First-principles data

At the PBEsol level, MgSi5 (Cmcm) shows a D<sub>calc</sub> of 2.25 g/cc. According to r2SCAN, Sr3Pd2Au2Ge4 (Immm) has a worst-axis ρ<sub>0λ</sub> of 39.4 ×10⁻¹⁶ Ω m². According to r2SCAN, Ca1 Pt1 Zn1 (P6<sub>3</sub>/mmc) has a spectral width of the indefinite-permittivity range of 0.17 eV and an average imaginary part of the interband relative permittivity (800–2500 nm) of 14. According to r2SCAN+rVV10, Mg3 S1 Se2 (Cc) has a minimum Mg–S interatomic distance of 2.45 Å and a minimum Mg–Se interatomic distance of 2.56 Å. At the r2SCAN level, α-Ce<sub>3</sub>Al shows a ratio of absorption cross-section to particle volume for a small sphere suspended in water at wavelengths of 400 to 700 nm of 13 μm²/μm³ and a ratio of absorption cross-section to particle volume for a small sphere suspended in water at wavelengths of 700 to 1350 nm of 3.8 μm²/μm³. At the r2SCAN+rVV10 level, C16H14F2N2O2 (P-1) shows a mean C Bader volume of 9.7 Å³, a mean H Bader volume of 5.9 Å³, a mean O Bader volume of 17.5 Å³, a mean N Bader volume of 12.7 Å³ and a mean F Bader volume of 14.4 Å³. At the r2SCAN+rVV10 level, Br1 F1 Gd1 H1 (R-3m) shows an exfoliation energy (E<sub>exf</sub>) of 14.4 meV/Å^2, an E<sub>exf</sub> of 23 meV per atom, a monolayer E<sub>vac</sub> − E<sub>VBM</sub> of 7.69 eV and a χ (monolayer) of 3.89 eV. According to r2SCAN, As1 Cr2(110) surface (P4/nmm) (terminated by a half-occupied layer of Cr, with CrAs beneath) has a Δz of surface Cr (positive away from the slab center) of -0.25 Å. At the HSE06 level, Y3CuSnS7 (P63) shows an a-axis lattice constant of 9.723 Å, a c-axis length of 6.232 Å, a D<sub>calc</sub> of 4.383 g/cc and a mean nearest-neighbour distance of 2.418 Å. As measured, it has a = 9.67 Å (hexagonal) and a density of 4.468 g/cm³ (hexagonal, X-ray density). According to HSE06, C18H16N4O (C2/c) has a computed smallest direct band-gap energy E<sub>g</sub>,dir of 3.80 eV and a computed SOC-corrected band gap of 3.73 eV. At the r2SCAN level, RuRh3Pt4 (C2/m) shows an elastic modulus c<sub>46</sub> of -25.3 GPa. According to r2SCAN, the Mössbauer signal from 57Fe nuclei in Al2 Co1 Fe2 Hf2 Rh1 (P-4m2) has an average Mössbauer isomer shift with respect to α-iron of 0.19 mm/s.